- VICl [C2/m, #12]: r²SCAN+U+rVV10 unit cell volume 339.7 Å³, number of atoms in the cell 12
- ZnMgSe2 [R-3m, #166]: PBEsol unit cell volume (hexagonal axes) 231.3 Å³, number of formula units Z 3
- Y3CaH6 [R-3m, #166]: r²SCAN unit cell volume (hexagonal axes, 30 atoms) 430.5 Å³, volume per atom 14.35 Å³
- Tl3OBr [P6_3/mmc, #194]: HSE06+D3 unit cell volume (Z = 2) 259.7 Å³
- IrTaTe4 [Pmn2_1, #31]: r²SCAN+D4 unit cell volume (24 atoms) 649.0 Å³
- ilmenite-type SnMgO3: r²SCAN unit cell volume (hexagonal axes) 338.7 Å³, number of atoms in the cell 30, volume per atom 11.29 Å³
- zircon-type ScPO4 [I41/amd]: HSE06 unit cell volume 251.8 Å³, number of atoms in the cell 24
- AuRuTaMg [F-43m, #216]: PBEsol unit cell volume 257.3 Å³, number of formula units Z 4
- Ti2Rh6B [Fm-3m]: r²SCAN unit cell volume (Z = 4) 481.0 Å³
- MoW6 [I4/mmm, #139]: SevenNet-l3i5 (machine-learned potential) unit cell volume (Z = 2) 226.2 Å³
- Ir2LaGe2 [P4/nmm, #129]: PET-MAD-S 1.6 (machine-learned potential) unit cell volume 186.3 Å³, number of atoms in the cell 10
- Cu2CSe3 [Cmc2_1, #36]: r²SCAN+rVV10 unit cell volume (96 atoms) 1752 Å³